DFT results

## Zr2TiNbO (space group P4/mmm)
DFT (r2SCAN) results
unscreened plasma energy of free electrons: 4.64 eV
least unscreened plasma energy over polarisations: 4.48 eV
lowest plasmon: 8.82 eV
plasmonic quality −ε1/ε2 at 633 nm: 0.11
sunlight absorbed by an opaque piece: 38 %
daylight through a 10 nm film: 21 %

## Ca4 In2 N1 (space group I41/amd, No. 141), neutral V_Ca center, Wyckoff 8e, x = 0, y = 0.25, z = 0.79, calcium-rich growth conditions
DFT (r2SCAN) results
unrelaxed formation energy: 3.03 eV

## Rb2SnTe4 (space group P21/c)
a fit to the RPA's screening (on r2SCAN's bands) results
inverse range of the screening: 1.07 Å⁻¹

## Rb2Mg(H2P2O7)2·2H2O (space group P-1)
DFT (r2SCAN) results
elastic constant (C24): 2.9 GPa
elastic constant (C25): 3.9 GPa
elastic constant (C26): -3.2 GPa
elastic constant (C34): 5.1 GPa
elastic constant (C35): 5.2 GPa
elastic constant (C36): 2.0 GPa

## Ag1 O6 Ru1 Sr2 (space group R3, No. 146)
DFT (r2SCAN) results
energy above hull: 71 meV/atom
cohesive energy: 4.71 eV/atom
density: 6.03 g/cm³

## Cs2HfCl4Br2 (space group I4/mmm)
hybrid DFT (HSE06) results
remark: doubtful: it includes the strain energy of another functional's geometry
energy of formation: -2.08 eV per atom

## LuTaSe4 (space group P2/c)
hybrid DFT (HSE06) results
energy of formation: -1.20 eV per atom

## Rb5ScO4 (space group Pmmn)
DFT (r2SCAN) results
nearest neighbours (Sc–O): 2.01 Å
nearest neighbours (Rb–O): 2.79 Å

## Ga2 La1 Pd4 (space group P42/mnm, No. 136)
DFT (r2SCAN) results
plasma frequency: 3.91 eV
rms Fermi velocity: 5.20 ×10⁵ m/s
resistivity times mean free path: 17.5 ×10⁻¹⁶ Ω m²
lowest plasma frequency: 3.22 eV
highest plasma frequency: 5.02 eV
resistivity times mean free path along best axis: 11.0 ×10⁻¹⁶ Ω m²

## Co1 Ni2 Te3 (space group P21/m, No. 11)
r2SCAN+rVV10 results
field gradient Vzz (Co): 1.70 ×10²¹ V/m²
field gradient's asymmetry (Co): 0.89
quadrupole coupling size (Co): 17.2 MHz
highest NQR line (Co): 3.38 MHz

## Cd2 P4 Si1 Sn1 (space group I-4, No. 82), Mn_Sn center
r2SCAN, against HSE06's band edges results
defect's donor level, below the conduction-band bottom: 1.59 eV
defect's acceptor level, above the valence-band top: 0.73 eV
defect's deepest level, from the nearer band edge: 0.97 eV

## Au3 Sc1 (space group I4/mmm, No. 139)
DFT (r2SCAN) results
absorption of a small sphere in water (400 to 700 nm): 18 μm²/μm³
absorption of a small sphere in water (700 to 1350 nm): 5.9 μm²/μm³

## Er1 Si1 Ti1 (space group P4/nmm, No. 129)
DFT (PBEsol) results
remark: doubtful: the cells may be in different spin or electronic states, so their differences needn't come from the stated change
density of states within about 0.2 eV of the Fermi level: 3.054 states/eV per atom
spin polarisation near the Fermi level: -66.18 %

## cubic lithium iodide (100) with a tetragonal molybdenum dioxide (100) overlayer
r2SCAN+rVV10 with HSE06 band edges results
remark: this method failed a lab check: a barrier's change between two metals on one substrate
electron barrier: 4.91 eV
hole barrier: 0.05 eV

## V3Ga2C (space group P4132)
DFT (r2SCAN) results
bulk modulus: 206 GPa

## Sr2CaMoO6 (space group Pmmn)
hybrid DFT (HSE06) results
electronic permittivity: 3.94
refractive index: 1.98
birefringence: 0.059
reflectance below the gap: 0.109
electronic polarisability: 16.8 Å³ per formula unit